r2SCAN meta-GGA gives Ce2GdRu2 intermetallic (C2/c) a states at the Fermi level per eV per atom of its element (Ce 5d) of 0.47, a states at the Fermi level per eV per atom of its element (Ce 4f) of 0.75, a states at the Fermi level per eV per atom of its element (Gd 5d) of 0.44, a states at the Fermi level per eV per atom of its element (Gd 4f) of 0.024 and a states at the Fermi level per eV per atom of its element (Ru 4d) of 0.19.

r²SCAN+rVV10 gives C28H26N2O4Ti (C2) an electron density of states mass of 16 m_e, an effective density of conduction states at 300 K of 1.6e+21 per cm³, a distance to the next conduction band of 1.25 eV, a hole mass of 6.3 m_e, a hole density of states mass of 5.7 m_e and an effective density of valence states at 300 K of 3.4e+20 per cm³.